crystal & symmetry & system & theory & remark & result \\
\hline
europium copper scandium telluride EuCuScTe$_3$ & No. 63 & - & r2SCAN+rVV10 & - & magnetisation 0.51 T \\
barium niobium tungsten oxide Ba$_4$Nb$_2$WO$_{12}$ & No. 160 & at a temperature of 300 K & r²SCAN & - & cubic forces at classical thermal displacements percent of harmonic 16; four phonon percent of heat carrying phonons scattering 9; tunnelling percent of conductivity 24 \\
Pd$_4$AuAl intermetallic & No. 65 & - & r²SCAN & - & colour CIELAB (L*) 81; colour CIELAB (a*) 1; colour CIELAB (b*) 5; colour CIELAB (C*) 5 \\
Mg$_2$SnSiP$_4$ & No. 82 & - & r²SCAN & signs depend on the cell's orientation & second-harmonic coefficient (d14) -47.2 pm/V; second-harmonic coefficient (d31) -14.6 pm/V \\
monoclinic BiGaS$_{6}$Ti$_{2}$ & P2$_{1}$/m & - & r²SCAN & - & bulk modulus 43 GPa \\
Ta$_5$Ni intermetallic & No. 12 & - & r²SCAN & - & width of hyperbolic range 0.00 eV; mean interband ε2 from 800 to 2500 nm 56 \\
Ba2GaSnN & P21/m & - & r2SCAN+rVV10 & - & absorption of a small sphere in water (400 to 700 nm) 15 μm²/μm³; absorption of a small sphere in water (700 to 1350 nm) 4.6 μm²/μm³ \\
(11$\bar{2}$)-oriented Ag$_2$ZnSiSe$_3$S surface & No. 8 & - & HSE06, as a correction to r2SCAN+rVV10 & about 0.9 eV more on a face of like energy & surface ionisation energy by HSE06 5.66 eV; surface electron affinity by HSE06 at the most stable face 3.98 eV \\